Simulation summary

Sb4Te3 (space group R-3m)
functional: r2SCAN+rVV10
electron occupation of the 5p subshell per tellurium atom: 4.2
Te 5p-band center vs. E_F (occupied states): -3.27 eV

W2AlTlO8 (space group P-3m1)
functional: r2SCAN meta-GGA
hole effective mass in the ab plane: 3.0 m₀
hole effective mass along the c axis: 3.7 m₀

YSe2O6 (space group P21/c)
functional: r2SCAN meta-GGA
F_vib including zero-point energy at 50 K: 65 meV/atom
F_vib including zero-point energy at 100 K: 63 meV/atom
F_vib including zero-point energy at 200 K: 52 meV/atom
F_vib including zero-point energy at 298 K: 33 meV/atom
F_vib including zero-point energy at 600 K: -62 meV/atom
F_vib including zero-point energy at 1000 K: -242 meV/atom

Ni2Sb3Te (space group Pm)
functional: r2SCAN meta-GGA
electric field gradient V_zz at Te: -12.1 ×10²¹ V/m²
quadrupole asymmetry parameter for tellurium: 0.77

Ca3SiO (space group Imma), -0.5% [010] uniaxial strain
functional: DFT (PBEsol)
strain energy: 0.220 meV/atom
σ (uniaxial, tension positive): -0.598 GPa

(010)-oriented MoW2Ta surface (space group Imm2), 9.0 Å thin film
functional: vdW-DF3-opt1
remark: doubtful: it includes the strain energy of another functional's geometry
E_surf: 3.28 J m-2

Ti6Bi7SrO24 (space group P1)
functional: r2SCAN meta-GGA
DOS effective mass m_d* of the conduction band: 1.6 m₀
N_C (300 K): 5.3e+19 cm⁻³
separation between the lowest conduction band and the next one of the same spin: 2.44 eV
separation between the spin-up and spin-down conduction band minima: 2.45 eV
effective hole mass: 3.1 m₀
DOS effective mass m*_DOS (holes): 1.8 m₀

Y0.667In5.333WO12 (space group R-3), random solid solution
functional: r2SCAN meta-GGA
E_mix: 5.7 meV/atom
interaction parameter Ω: 0.183 eV per shared site
density: 7.34 g/cm^3
deviation from Vegard's law, (V − V_Vegard)/V_Vegard: 0.2 %

(110)-oriented MoRbSbO6 surface (space group Ima2)
functional: r2SCAN meta-GGA
remark: perhaps lowered by a distortion
E_surf: 1.04 J m-2

AuMgF5 (space group P-1), neutral vacancy on the magnesium sublattice, vs. pure elements, 28 atoms/cell
functional: r2SCAN+D3(BJ)
E_f: 13.07 eV

Pt5NiV4 (space group P4/mmm)
functional: r2SCAN meta-GGA
modulus of rigidity (G): 127 GPa
E: 321 GPa
Poisson's coefficient ν: 0.26
density: 14.8 g/cm^3
bulk modulus (K): 225 GPa
elastic anisotropy (universal index): 0.78

CaBa3O4 (space group Amm2)
functional: diffusion Monte Carlo on cohesion (with LDA's fixed nodes, against r2SCAN)
DMC correction to E_coh: -0.16 eV atom⁻¹

KClO4 (space group Pnma)
functional: r2SCAN + spin-orbit coupling
r2SCAN+SOC band gap: 6.76 eV
observed: band gap = 6.0 eV (approximate value)

B4H10 (space group P21/c)
functional: r2SCAN+rVV10
electron effective mass: 1.30 m₀

Bi2Pd8Se (space group Immm)
functional: r2SCAN meta-GGA
CIELAB lightness: 78
CIELAB red-green coordinate a*: 2
color parameter b*: 8
chroma (C*_ab): 8

C3H5AgOS2 (space group P21/c)
functional: r2SCAN+rVV10
electron effective mass along the b axis: 1.1 m₀
electron effective mass along the c axis: 2.8 m₀

Cs5PTe (space group P4/mmm)
functional: r2SCAN+rVV10
electron effective mass: 0.38 m₀

IrMn2Sr3O9 (space group P-3m1)
functional: r2SCAN meta-GGA
avg. spin mag. moment per Mn (own + induced): 2.5 μ_B

Ga3Mg3N5 (space group P2/m)
functional: a fit to the RPA's screening (on r2SCAN's bands)
inverse screening length μ: 1.34 Å⁻¹

LiSiPS (space group Pca21)
functional: r2SCAN meta-GGA
bulk modulus K: 52 GPa

Al3Zn2Sr3 (space group Cmcm)
functional: r2SCAN meta-GGA
interband ε_2 at 3 eV: 11
interband ε_2 at 5 eV: 3.7

MgSrBa2S4 (space group P2/m)
functional: r2SCAN meta-GGA
V/N: 27.6 Å3/atom

SnIn3Ag4 (space group Pmm2)
functional: r2SCAN meta-GGA
Ag–Ag nearest-neighbor distance: 2.83 Å
shortest Ag–In distance: 2.83 Å
shortest Ag–Sn distance: 2.85 Å

Mo2Ni5Ir2 (space group P-1)
functional: r2SCAN meta-GGA
interband ε_2 at 0.5 eV: 140
interband ε_2 at 0.75 eV: 92
interband ε_2 at 1 eV: 70
interband ε_2 at 1.25 eV: 52
interband ε_2 at 1.5 eV: 44
interband ε_2 at 2 eV: 38